| compound | space group | system | method | result | lab value |
|---|---|---|---|---|---|
| SeTe | #1 | +1% [100] uniaxial strain | r2SCAN+D3(BJ) | theoretical E<sub>g</sub>^dir 0.729 eV | unstrained Se0.5Te0.5 (alloy, P3121): optical gap 0.75 eV (approximate, nominal composition, optical absorption) |
| BaCd<sub>3</sub>Se<sub>4</sub> (barium cadmium selenide) | #194 | - | PBE0 | theoretical E<sub>g</sub>^dir 2.079 eV | - |
| AuCa<sub>2</sub>ClO<sub>2</sub> | #166 | - | DFT-HSE06 | theoretical E<sub>g</sub>^dir 4.054 eV | - |
| sphalerite-type cadmium selenide | - | +1.2% biaxial strain parallel to (110) | HSEsol | theoretical E<sub>g</sub>^dir 1.246 eV | unstrained CdSe (zincblende, F-43m): band gap 1.7 eV (300 K) |
| SrAg<sub>2</sub>S<sub>2</sub> (strontium silver sulfide) | #164 | - | DFT-HSE06 | theoretical E<sub>g</sub>^dir 1.831 eV; harmonic mean of the directional hole effective masses 0.435 m_e; shear modulus (VRH average) 27.18 GPa; VRH-averaged elastic modulus E 70.41 GPa; single-crystal elastic constant C11 97.13 GPa; single-crystal elastic constant C12 38.58 GPa | - |
| SrCa<sub>4</sub>O<sub>5</sub> (strontium calcium oxide) | #12 | +0.8% biaxial strain parallel to (001) | r2SCAN+D4 | theoretical E<sub>g</sub>^dir 4.367 eV | - |
| O1-nickel dioxide | #164 | - | DD-r2SCANH | theoretical E<sub>g</sub>^dir 2.538 eV | - |
| AlInPSb | #25 | under 3 GPa | DFT-HSE06 | theoretical E<sub>g</sub>^dir 0.983 eV | - |